Computed values

Q: What does PBEsol give for tetragonal TiZrCrRu (P4mm)?
A: The cell volume V (4 atoms) is 61.17 Å³.

Task: estimate the PET-OMAD-S (machine-learned potential) result for monoclinic Cu₂InSeS₂ (Cc).
Answer: cell volume V (Z = 4) 488.3 Å³ and volume per atom 20.35 Å³

Task: estimate the PET-OMAD-S (machine-learned potential) result for tetragonal SrAl₄ (I4/mmm).
Answer: cell volume V 217.5 Å³ and number of atoms in the cell 10

Q: What does PBEsol give for Nb2Cu (Fmmm)?
A: The cell volume V (12 atoms) is 186.0 Å³.

Task: estimate the r2SCAN result for trigonal Zr₂₉Si₈C₈N₃₀ (P3̄m1).
Answer: cell volume V (Z = 1) 879.0 Å³ and volume per atom 11.72 Å³

Task: estimate the EAM (force field) result for orthorhombic Ag₂Cu₃ (Fmmm).
Answer: cell volume V (20 atoms) 287.5 Å³

Q: What does PBEsol give for monoclinic Pb₃CdSe₄ (C2/m)?
A: The cell volume V (Z = 2) is 429.5 Å³ and the volume per atom is 26.84 Å³.

Task: estimate the PET-MAD-S 1.6 (machine-learned potential) result for tetragonal RbIr₂As₂ (I4/mmm).
Answer: cell volume V 227.4 Å³, number of formula units Z 2 and volume per atom 22.74 Å³

Task: estimate the optB86b-vdW result for rhombohedral W₃Nb₂ (R3̄m).
Answer: cell volume V (hexagonal axes, Z = 3) 248.9 Å³

Task: estimate the r2SCAN result for trigonal BaMgCd₄P₄ (P3̄m1).
Answer: cell volume V 230.8 Å³ and number of formula units Z 1

Task: estimate the r²SCAN+rVV10 result for monoclinic Ag₂HgGeTe₃Se (Cm).
Answer: cell volume V (16 atoms) 478.6 Å³

Task: estimate the SevenNet-l3i5 (machine-learned potential) result for hexagonal CoAg (P6̄m2).
Answer: cell volume V 29.18 Å³ and number of formula units Z 1